Computed values

Compound	Symmetry	System	Theory	Cleavage energy [J/m2]
Sr<sub>2</sub>CaI<sub>6</sub>	C2/m, no. 12	two-dimensional (2D) nanosheet, 1 layer	r²SCAN+D3(BJ)	0.15
BiInSb2Se6	Cm	sheet, 2 layers	HSE06+D3	0.24
YClBr<sub>2</sub>	C2/m, no. 12	two-dimensional (2D) nanosheet, 1 layer	rVV10	0.19
TiS<sub>2</sub>	P6<sub>3</sub>mc, no. 186	two-dimensional (2D) nanosheet, 1 layer	HSE06+D3	0.28